Ca2Cu9Au (Cmmm)
functional: r²SCAN
total spin moment: 0.00 μB per formula unit

dolomite-type barium titanium borate (R-3, no. 148)
functional: r²SCAN
total spin moment: 0.00 μB per formula unit

NaBiSe2 (R-3m, no. 166)
functional: r²SCAN+rVV10
total spin moment: 0.00 μB per formula unit

HfZr2MoAl3 (P-6m2, no. 187)
functional: r²SCAN
total spin moment: 0.00 μB per formula unit